crystal	symmetry	observed	functional	remark	result
a-S-Si (24 at.% Si, balance S)	-	-	r2SCAN+rVV10	a learned potential made the glass	ρ 1.868 g/cm3; Young's modulus (Y) 10.641 GPa; average coordination number 2.480; average distance between bonded atoms 2.120 Å; formation energy E_f -0.447 eV/atom
amorphous titanium lanthanum oxide (La/(Ti+La) = 0.25)	-	-	r2SCAN+rVV10	a learned potential made the glass	ρ 4.648 g/cm3; Young's modulus (Y) 98.757 GPa; ⟨CN_cation⟩ 6.135; average distance between bonded atoms 2.127 Å; formation energy E_f -3.460 eV/atom
ZrTi3C4	P-6m2	-	DFT-r2SCAN	-	mass density 5.428 g/cm3; average nearest-neighbor distance ⟨dNN⟩ 2.180 Å; lattice parameter a 3.212 Å; cell parameter along the c axis 9.687 Å; mean bond length between the Ti site and its 6 nearest neighbours 2.177 Å
Rh2Mn2ZrHfGe2	P-4m2	-	DFT-HSE06	-	mass density 10.46 g/cm3; average nearest-neighbor distance ⟨dNN⟩ 2.658 Å; mean interatomic distance between zirconium and its 8 nearest neighbouring atoms 2.664 Å; mean interatomic distance between hafnium and its 8 nearest neighbouring atoms 2.657 Å
Be2CdSe3	Cmc21	-	r2SCAN+rVV10	-	mass density 5.05 g/cm3; atomisation energy per atom 3.72 eV/atom
Al2MgSiF12	R-3	-	DFT-r2SCAN	-	mass density 3.21 g/cm3; E_compound − E_competing phases 92 meV atom⁻¹; atomisation energy per atom 5.16 eV/atom
Zr2HfCo2S8	C2/m	-	DFT-PBEsol	-	mass density 5.321 g/cm3; average nearest-neighbor distance ⟨dNN⟩ 2.330 Å; lattice parameter a 10.95 Å; unit-cell parameter b 6.968 Å; cell parameter along the c axis 6.015 Å; cell angle beta (conventional cell) 91.17 degrees
Sr2GeO4	P21/c	-	DFT-r2SCAN	-	mass density 4.95 g/cm3; E_compound − E_competing phases -51 meV atom⁻¹; atomisation energy per atom 5.41 eV/atom
Ge5O25As6	P-31c	-	r2SCAN+rVV10	-	mass density 3.92 g/cm3; E_compound − E_competing phases 56 meV atom⁻¹; atomisation energy per atom 4.53 eV/atom
2H-InAgO2	P63/mmc	-	DFT-r2SCAN	-	mass density 7.16 g/cm3; E_compound − E_competing phases -31 meV atom⁻¹; atomisation energy per atom 3.97 eV/atom
amorphous Co66B22W12	-	-	DFT-r2SCAN	a learned potential made the glass	ρ 10.3 g/cm3
amorphous Zn50In29Ga21 oxide	-	-	r2SCAN+rVV10	a learned potential made the glass	ρ 5.90 g/cm3
amorphous Ge21Sb17Te62	-	-	r2SCAN+rVV10	a learned potential made the glass	ρ 5.668 g/cm3; Young's modulus (Y) 23.210 GPa; average coordination number 2.727; average distance between bonded atoms 2.795 Å; formation energy E_f 0.032 eV/atom
Be13Ca	Fm-3c	density = 1.904 g/cm³ (X-ray density)	DFT-r2SCAN	-	mass density 1.94 g/cm3; atomisation energy per atom 3.78 eV/atom; DOS at EF 0.105 per eV per atom
NiFeP	P-62m	-	DFT-r2SCAN	-	mass density 7.16 g/cm3; E_compound − E_competing phases 12 meV atom⁻¹; atomisation energy per atom 4.66 eV/atom; DOS at EF 0.42 per eV per atom
Si3B4O12	P1	-	r2SCAN+rVV10	-	mass density 2.40 g/cm3; atomisation energy per atom 6.61 eV/atom
cupromolybdite (Mo2Cu3O9)	-	-	r2SCAN+U+rVV10	-	mass density 4.65 g/cm3; E_compound − E_competing phases 37 meV atom⁻¹
amorphous lanthanum hafnium zirconium oxide (Hf/(La+Hf+Zr) = 0.26, Zr/(La+Hf+Zr) = 0.05)	-	-	r2SCAN+rVV10	a learned potential made the glass	ρ 6.96 g/cm3
amorphous tin silicon gallium oxide (Si/(Sn+Si+Ga) = 0.21, Ga/(Sn+Si+Ga) = 0.09)	-	-	r2SCAN+rVV10	a learned potential made the glass	ρ 5.41 g/cm3
VCo7	P-6m2	-	DFT-r2SCAN	-	mass density 8.87 g/cm3
ZrLa2O5	C2/c	-	DFT-r2SCAN	-	mass density 6.07 g/cm3; E_compound − E_competing phases 45 meV atom⁻¹; atomisation energy per atom 7.19 eV/atom
BiPt4La	F-43m	-	DFT-r2SCAN	-	mass density 16 g/cm3
Pb3Ac	R-3m	-	DFT-r2SCAN	-	mass density 10.87 g/cm3; atomisation energy per atom 3.48 eV/atom; DOS at EF 0.53 per eV per atom
amorphous tin aluminum tungsten oxide (Al/(Sn+Al+W) = 0.22, W/(Sn+Al+W) = 0.19)	-	-	r2SCAN+rVV10	a learned potential made the glass	ρ 6.03 g/cm3